Computed values

r2SCAN with HSE06 band edges predicts that Mg_Ca in anhydrite II (CaSO4) has a number of unpaired electrons (q = +1) of 1, a number of unpaired electrons (q = 0) of 0.00 and a number of unpaired electrons (q = -2) of 0.00.
r2SCAN with HSE06 band edges predicts that interstitial O in Rb4ThMo4O16 [C2/c] (remark: further charges may be stable) has a number of unpaired electrons (q = +2) of 0.00, a number of unpaired electrons (q = +1) of 1, a number of unpaired electrons (q = 0) of 0.00 and a number of unpaired electrons (q = -2) of 0.00.
r²SCAN predicts that BiMg2GaO6 [R3, rhombohedral] has a highest longitudinal piezoelectric constant e of 0.36 C/m2, a piezoelectric coefficient d33 maximized over crystal orientation of 2.7 pC/N, a largest shear component of the piezoelectric strain tensor of 5.7 pC/N, an absolute hydrostatic piezoelectric constant dh of 0.7 pC/N, a maximum longitudinal g coefficient of 23.9 mV m/N and a largest electromechanical coupling k_t² of 0.4 %.
r²SCAN gives hcp Cu [P63/mmc, hexagonal] a frequency of the lowest Γ-point optical mode (negative values denote imaginary frequencies) of 115.0 1/cm.
r²SCAN predicts that Sc2Zn16In [R3m, rhombohedral] has an average Bader volume per Sc atom of 12.9 Å³, an average Bader volume per Zn atom of 15.3 Å³ and an average Bader volume per In atom of 20.8 Å³.
HSE06 + SOC gives p-type carriers in La3AlS6 [Cmc21, orthorhombic] a Seebeck coefficient α for a doping density of 1e+18/cm³ at 300 K of 572 uV/K, a Seebeck coefficient α for a doping density of 1e+19/cm³ at 300 K of 375 uV/K, a Seebeck coefficient α for a doping density of 1e+20/cm³ at 300 K of 187 uV/K and a Seebeck coefficient α for a doping density of 1e+21/cm³ at 300 K of 39 uV/K.
r2SCAN+rVV10 gives La4Cu3Bi8 [P-4m2, tetragonal] a La 5d PDOS at EF (states/eV/La atom) of 0.28, a La 4f PDOS at EF (states/eV/La atom) of 0.10, a Cu 3d PDOS at EF (states/eV/Cu atom) of 0.097, a Bi 6s PDOS at EF (states/eV/Bi atom) of 0.023 and a Bi 6p PDOS at EF (states/eV/Bi atom) of 0.40.
r²SCAN gives Y2Pt4ZnSn3 [P-4m2, tetragonal] an average Y Bader charge of 1.82 e, an average Pt Bader charge of -1.33 e, an average Zn Bader charge of 0.32 e and an average Sn Bader charge of 0.46 e.
r2SCAN + SOC gives p-type carriers in Zn3TeSe2 [Cc, monoclinic] a Seebeck coefficient α for a doping density of 1e+18/cm³ at 900 K of 651 uV/K, a Seebeck coefficient α for a doping density of 1e+19/cm³ at 900 K of 453 uV/K, a Seebeck coefficient α for a doping density of 1e+20/cm³ at 900 K of 263 uV/K and a Seebeck coefficient α for a doping density of 1e+21/cm³ at 900 K of 108 uV/K.
r²SCAN gives Cu2ZnGeTeS3 [Cm, monoclinic] a Fröhlich polaron constant α of conduction electrons of 0.163, a polaron binding energy E_pol (electron) of 5.4 meV, an electron polaron mass of 0.14 m0, a Fröhlich polaron coupling constant for holes of 0.340, a binding energy of the hole polaron of 11 meV and a mean longitudinal optical phonon energy of 33 meV.
r2SCAN+rVV10 predicts that a Hf5Ge3(10-11) (P63/mcm)/PbTiO3(210) (P4mm) junction has a shortest nearest-neighbour distance across the interface of 2.01 angstrom and an interfacial dipole energy of 0.11 eV.
r2SCAN+U predicts that TaMo2O6 [P42nm, tetragonal] has a me* in the ab plane of 5.1 m0 and an electron effective mass along c of 9.0 m0.
r²SCAN gives RbPbVO4 [P21/m, monoclinic] a hole effective mass at 3° from the a axis of 1.3 m0, a hole effective mass along the b axis of 3.5 m0 and a hole effective mass at 3° from the normal to the ab plane of 16 m0.
PBEsol + SOC gives C15 YIr2 [Fd-3m, cubic] a temperature coefficient of resistance (TCR) at 300 K of 0.35 % per K, a volume resistivity at 77 K of 29 μΩ cm, a resistivity of a 8 nm nanowire along the most favorable of the three axes at 300 K of 210 μΩ cm, a current-weighted electron mean free path at 300 K of 3.2 nm, a Drude lifetime τD at T = 300 K of 8.0 fs and an electronic thermal conductivity from the Wiedemann–Franz law at 300 K of 4.8 W/m·K.
r²SCAN gives SrZnP2 [Pnma] a zinc 3d occupation number per atom of 10, a barycentre of the filled part of the Zn 3d band referenced to the Fermi energy of -7.98 eV, a phosphorus 3p occupation number per atom of 4.3 and a barycentre of the filled part of the P 3p band referenced to the Fermi energy of -3.06 eV.
r²SCAN gives SrSiTeO6 [P312] (at 300 K) a median group velocity vg of the heat carriers in the direction of maximum thermal conductivity of 2.6 km s⁻¹ and a median lifetime of heat-carrying phonons along the direction of highest thermal conductivity of 11 ps.
r2SCAN and r2SCAN+rVV10 gives Ag2MgSnTe4 [I-42m] a highest LO frequency of the IR-active modes of 260 1/cm.
r²SCAN gives Cm2Sn2O7 [Fd-3m] a tin 5p occupation number per atom of 0.9, a centroid of the occupied Sn 5p PDOS (E_VBM = 0) of -4.45 eV, an oxygen 2p occupation number per atom of 5.0 and a centroid of the occupied O 2p PDOS (E_VBM = 0) of -3.00 eV.
N12 predicts that the (10-10) surface of Nb3V3Pt2 [R32, rhombohedral] (10.1 Å thin film) has an electronic density of states near the Fermi level (within about 0.2 eV) of 1.393 states/eV per atom.
r²SCAN predicts that BaZn2GaSi [I4mm] has a nearest-neighbour Ga–Si distance of 2.58 angstrom, a nearest-neighbour Zn–Si distance of 2.60 angstrom and a nearest-neighbour Ba–Ga distance of 3.39 angstrom.
r2SCAN+rVV10 shifted to the HSE06 gap gives CrAt2 [C2/m, monoclinic] a computed optical absorption onset relative to Eg of 0.17 eV, a photon energy at which the direct absorption coefficient reaches 10 μm⁻¹ of 2.15 eV and a theoretical maximum power conversion efficiency of a 0.5 μm thick solar cell from direct absorption of 18.4 %.
r²SCAN predicts that Sc3N2S [P63/mmc, hexagonal] has a g(EF) of 0.21 per eV per atom.
optPBE-vdW gives Pt4S2SeOTe4 [Cm] a computed band gap of 0.00 eV.
r2SCAN+rVV10 predicts that CaY2Se4 [I-42d, tetragonal] has a volume of 23.7 Å³/atom.
HSE06 + SOC predicts that p-type carriers in ScTiTaO6 [P42nm, tetragonal] has a Seebeck coefficient α for a doping density of 1e+18/cm³ at 300 K of 582 uV/K, a Seebeck coefficient α for a doping density of 1e+19/cm³ at 300 K of 384 uV/K, a Seebeck coefficient α for a doping density of 1e+20/cm³ at 300 K of 195 uV/K and a Seebeck coefficient α for a doping density of 1e+21/cm³ at 300 K of 53 uV/K.
r2SCAN+rVV10 gives the (110) surface of Y5Sb4S [I4/m, tetragonal] (terminated by YSb over Sb) a surface energy σ of 1.09 J m-2.
r²SCAN predicts that HgIn4Sb4Te [R3m, rhombohedral] (lattice fixed to that of HgIn4As4Te) has a computed minimum vertical band gap of 0.696 eV.
r2SCAN+rVV10 shifted to the HSE06 gap gives C14H16CuN2O6 [P21/c, monoclinic] a zero-frequency electronic refractive index of 1.67, a high-frequency dielectric constant of 2.77, a n at 589 nm of 1.69, a birefringence in the long-wavelength limit of 0.140, a Δn at 589 nm of 0.149 and a Vd of 43.
r2SCAN+rVV10 predicts that Tl3Pr2NdTe6 [C2/m] has a me* (DOS) of 2.0 m0, a Nc at 300 K of 7e+19 cm^-3, a spacing of the two lowest CBs of 0.25 eV, a mh of 0.23 m0, a valence band DOS mass of 0.22 m0 and an effective density of states in the valence band at 300 K of 2.5e+18 cm^-3.
r2SCAN + SOC gives p-type carriers in Ta2Pt3S8 [Pbam, orthorhombic] (remark: The undoped crystal's own electrons and holes change the coefficient by 10 μV/K or more up to 10¹⁸ per cm³ at 600 K and up to 10¹⁹ at 900 K, and the second set's often at heavier doping and lower temperature too. Those values, of which some even have their sign reversed, hang on the gap, and on giving electrons and holes the same relaxation time. r2SCAN usually makes a gap too narrow) a maximum PF/τ at 300 K of 5.0 ×10¹⁰ W/(m K² s), a maximum PF/τ at 600 K of 9.7 ×10¹⁰ W/(m K² s) and a maximum PF/τ at 900 K of 15 ×10¹⁰ W/(m K² s).
r²SCAN predicts that Ag2GaAlO4 [P-3m1, trigonal] (temp. 300 K) has a frequency below which phonons contribute 50% of κL of 107 1/cm and a frequency below which phonons contribute 90% of κL of 301 1/cm.
r²SCAN gives Co2Sn3S3 [R-3, rhombohedral] a mass per unit volume of 6.29 g/cm³, a formation energy with respect to competing phases of -15 meV atom⁻¹ and a cohesive energy per atom of 3.91 eV atom⁻¹.